Within r2SCAN+rVV10, Cs₃Rb₅H₈ (#166) is found to have a mean Bader basin volume (Cs) of 41.6 Å³, a mean Bader basin volume (Rb) of 32.1 Å³ and a mean Bader basin volume (H) of 20.5 Å³.
Ti₂Rh₃Zn₂ (#12) was studied in r²SCAN, where its mean Bader basin volume (Ti) equals 9.3 Å³, its mean Bader basin volume (Rh) equals 18.6 Å³ and its mean Bader basin volume (Zn) equals 13.3 Å³.
Cu2CoF9 (C2/m) was studied in r2SCAN+U, where its mean Bader basin volume (Cu) equals 6.8 Å³, its mean Bader basin volume (Co) equals 6.9 Å³ and its mean Bader basin volume (F) equals 14.1 Å³.
V₅Mo₄ (#139) was studied in r²SCAN, where its mean Bader basin volume (V) equals 11.7 Å³ and its mean Bader basin volume (Mo) equals 17.3 Å³.
Within r²SCAN, Mn₂Pd₈Te (#71) is found to have a mean Bader basin volume (Mn) of 11.4 Å³, a mean Bader basin volume (Pd) of 17.3 Å³ and a mean Bader basin volume (Te) of 17.6 Å³.
Ti2Ta3W2 (C2/m) was studied in r²SCAN, where its mean Bader basin volume (Ti) equals 11.0 Å³, its mean Bader basin volume (Ta) equals 18.9 Å³ and its mean Bader basin volume (W) equals 20.2 Å³.
Np2I8Br (P1) was studied in r2SCAN+rVV10, where its mean Bader basin volume (Np) equals 21.3 Å³, its mean Bader basin volume (I) equals 46.4 Å³ and its mean Bader basin volume (Br) equals 33.1 Å³.
Within r²SCAN, SrPt₂Cu₃ (#191) is found to have a mean Bader basin volume (Sr) of 17.2 Å³, a mean Bader basin volume (Pt) of 20.7 Å³ and a mean Bader basin volume (Cu) of 14.3 Å³.
Within r²SCAN, PtAuF6 (C2/c) is found to have a mean Bader basin volume (Pt) of 12.6 Å³, a mean Bader basin volume (Au) of 18.8 Å³ and a mean Bader basin volume (F) of 14.3 Å³.
Within r²SCAN, Ca5AgAu4 (P4/mmm) is found to have a mean Bader basin volume (Ca) of 14.0 Å³, a mean Bader basin volume (Ag) of 33.4 Å³ and a mean Bader basin volume (Au) of 33.6 Å³.
Cs₂UBr₄F₂ (#12) was studied in r2SCAN+U, where its mean Bader basin volume (Cs) equals 39.9 Å³, its mean Bader basin volume (U) equals 19.4 Å³, its mean Bader basin volume (Br) equals 42.1 Å³ and its mean Bader basin volume (F) equals 19.7 Å³.
Er₃Cu₄Si₄ (#71) was studied in r²SCAN, where its mean Bader basin volume (Er) equals 15.0 Å³, its mean Bader basin volume (Cu) equals 14.1 Å³ and its mean Bader basin volume (Si) equals 19.4 Å³.